{"formula": "ScBi2Tl3S6", "sg": "C2/m", "xc": "r2SCAN+rVV10 shifted to the HSE06 gap", "theoretical E_onset − Eg [eV]": 0.78, "E_onset (direct absorption, α = 10/μm) [eV]": 2.56, "direct optical absorption coefficient α at λ = 589 nm [per μm]": 0.32, "ideal solar cell efficiency for a 0.5 μm thick absorber with direct absorption only [%]": 11.4}
{"formula": "Mn2MgSe3", "sg": "Immm", "xc": "r2SCAN shifted to the HSE06 gap", "theoretical E_onset − Eg [eV]": 0.51, "E_onset (direct absorption, α = 10/μm) [eV]": 3.16, "direct optical absorption coefficient α at λ = 589 nm [per μm]": 0.00, "ideal solar cell efficiency for a 0.5 μm thick absorber with direct absorption only [%]": 6.7}
{"formula": "Cu2CoSnS4", "sg": "I-42m", "xc": "r2SCAN shifted to the HSE06 gap", "theoretical E_onset − Eg [eV]": 0.05, "E_onset (direct absorption, α = 10/μm) [eV]": 1.85, "direct optical absorption coefficient α at λ = 589 nm [per μm]": 23, "ideal solar cell efficiency for a 0.5 μm thick absorber with direct absorption only [%]": 29.4}
{"formula": "PuCoPb2O6", "sg": "C2/m", "xc": "r2SCAN+U shifted to the HSE06 gap", "theoretical E_onset − Eg [eV]": 0.27, "E_onset (direct absorption, α = 10/μm) [eV]": 2.64, "direct optical absorption coefficient α at λ = 589 nm [per μm]": 3.8, "ideal solar cell efficiency for a 0.5 μm thick absorber with direct absorption only [%]": 18.6}
{"formula": "GdFeO3-type RhBiO3", "xc": "r2SCAN shifted to the HSE06 gap", "theoretical E_onset − Eg [eV]": 0.27, "E_onset (direct absorption, α = 10/μm) [eV]": 2.21, "direct optical absorption coefficient α at λ = 589 nm [per μm]": 5.5, "ideal solar cell efficiency for a 0.5 μm thick absorber with direct absorption only [%]": 19.1}
{"formula": "La2GeNbN5", "sg": "Cmc21", "xc": "r2SCAN shifted to the HSE06 gap", "theoretical E_onset − Eg [eV]": 0.39, "E_onset (direct absorption, α = 10/μm) [eV]": 2.73, "direct optical absorption coefficient α at λ = 589 nm [per μm]": 3.3, "ideal solar cell efficiency for a 0.5 μm thick absorber with direct absorption only [%]": 19.6}
{"formula": "CmTlPo2", "sg": "R-3m", "xc": "r2SCAN+rVV10 shifted to the HSE06 gap", "theoretical E_onset − Eg [eV]": 0.70, "E_onset (direct absorption, α = 10/μm) [eV]": 2.00, "direct optical absorption coefficient α at λ = 589 nm [per μm]": 8.9, "ideal solar cell efficiency for a 0.5 μm thick absorber with direct absorption only [%]": 15.6}
{"formula": "HfCrAgS4", "sg": "P2", "xc": "r2SCAN shifted to the HSE06 gap", "theoretical E_onset − Eg [eV]": 0.28, "E_onset (direct absorption, α = 10/μm) [eV]": 2.52, "direct optical absorption coefficient α at λ = 589 nm [per μm]": 0.00, "ideal solar cell efficiency for a 0.5 μm thick absorber with direct absorption only [%]": 16.2}
{"formula": "PaCuBi2S6", "sg": "R3", "xc": "r2SCAN+rVV10 shifted to the HSE06 gap", "theoretical E_onset − Eg [eV]": 0.04, "E_onset (direct absorption, α = 10/μm) [eV]": 2.50, "direct optical absorption coefficient α at λ = 589 nm [per μm]": 0.00, "ideal solar cell efficiency for a 0.5 μm thick absorber with direct absorption only [%]": 15.0}
{"formula": "ZrAgKS3", "sg": "P2_1/m", "xc": "r2SCAN shifted to the HSE06 gap", "theoretical E_onset − Eg [eV]": 0.68, "E_onset (direct absorption, α = 10/μm) [eV]": 2.98, "direct optical absorption coefficient α at λ = 589 nm [per μm]": 0.54, "ideal solar cell efficiency for a 0.5 μm thick absorber with direct absorption only [%]": 14.5}
{"formula": "NaBiPo2", "sg": "R-3m", "xc": "r2SCAN+rVV10 shifted to the HSE06 gap", "theoretical E_onset − Eg [eV]": 0.28, "E_onset (direct absorption, α = 10/μm) [eV]": 1.43, "direct optical absorption coefficient α at λ = 589 nm [per μm]": 39, "ideal solar cell efficiency for a 0.5 μm thick absorber with direct absorption only [%]": 20.1}
{"formula": "CuBiTe2", "sg": "Pnma", "xc": "r2SCAN shifted to the HSE06 gap+SOC", "theoretical E_onset − Eg [eV]": 0.19, "E_onset (direct absorption, α = 10/μm) [eV]": 0.83, "direct optical absorption coefficient α at λ = 589 nm [per μm]": 57, "ideal solar cell efficiency for a 0.5 μm thick absorber with direct absorption only [%]": 13.1}
{"formula": "K3GeTe3", "sg": "C2/c", "xc": "r2SCAN+rVV10 shifted to the HSE06 gap", "theoretical E_onset − Eg [eV]": 0.09, "E_onset (direct absorption, α = 10/μm) [eV]": 2.33, "direct optical absorption coefficient α at λ = 589 nm [per μm]": 2.2, "ideal solar cell efficiency for a 0.5 μm thick absorber with direct absorption only [%]": 20.7}
{"formula": "ZnAg2GeSe4", "sg": "I-4", "xc": "r2SCAN shifted to the HSE06 gap", "theoretical E_onset − Eg [eV]": 0.13, "E_onset (direct absorption, α = 10/μm) [eV]": 2.35, "direct optical absorption coefficient α at λ = 589 nm [per μm]": 6.7, "ideal solar cell efficiency for a 0.5 μm thick absorber with direct absorption only [%]": 29.6}
{"formula": "LaZnInTe3", "sg": "Cmcm", "xc": "r2SCAN+rVV10 shifted to the HSE06 gap", "theoretical E_onset − Eg [eV]": 0.21, "E_onset (direct absorption, α = 10/μm) [eV]": 2.42, "direct optical absorption coefficient α at λ = 589 nm [per μm]": 4.6, "ideal solar cell efficiency for a 0.5 μm thick absorber with direct absorption only [%]": 24.8}
{"formula": "Au2LaO4", "sg": "I4_1/a", "xc": "r2SCAN shifted to the HSE06 gap", "theoretical E_onset − Eg [eV]": 0.05, "E_onset (direct absorption, α = 10/μm) [eV]": 2.04, "direct optical absorption coefficient α at λ = 589 nm [per μm]": 12, "ideal solar cell efficiency for a 0.5 μm thick absorber with direct absorption only [%]": 22.6}